Calculated properties

Calculations on glassy B₀.₆₉N₀.₃₁ (mass density 2.935 g cm⁻³) with r2SCAN+rVV10 (remark: a learned potential made the glass) yield a system pressure of 5.0 GPa. With r2SCAN+rVV10, we obtain for glassy B₀.₅₄N₀.₄₆ (mass density 2.716 g cm⁻³) (remark: a learned potential made the glass) a system pressure of -2.3 GPa. With r2SCAN+rVV10, we obtain for glassy carbon-hydrogen (66.7 at.% C and 33.3 at.% H, mass density 1.8 g cm⁻³) (remark: a learned potential made the glass) a system pressure of 1.6 GPa. With r2SCAN+rVV10, we obtain for amorphous B45N45H10 at 2.559 g/cm³ (remark: a learned potential made the glass) a system pressure of 4.9 GPa. With r2SCAN+rVV10, we obtain for glassy silicon-hydrogen (92 at.% Si and 8 at.% H, mass density 2.414 g cm⁻³) (remark: a learned potential made the glass) a system pressure of 4.2 GPa.